DFT results

Rb2TeO2F4 in #87, -0.8% [001] uniaxial strain; HSE06 hybrid DFT; calculated E_gap: 5.33 eV
Sc3SnS6 in R-3; HSE06 hybrid DFT; calculated E_gap: 0.77 eV
Zr7GeMo4O16(PO4)8 in P1; HSE06 hybrid DFT; calculated E_gap: 4.80 eV
Na3MnSc2Se6 in #12; HSE06 hybrid DFT; calculated E_gap: 0.15 eV
HfSn2Se6 in #148, +1% equibiaxial strain in (0001); rev-vdW-DF2; calculated E_gap: 0.00 eV
Tl2SnO3 in #62; r2SCANh; calculated E_gap: 1.96 eV
SrCu2GeS4 in I-42m, on the lattice of CaCu2GeS4; RS-DDH; calculated E_gap: 2.53 eV [measured: unstrained SrCu2GeS4 (trigonal): band gap = 2.8 eV]
Sm2O2(CO3) in #63; HSE06 hybrid DFT (remark: 4f levels left out); calculated E_gap: 5.71 eV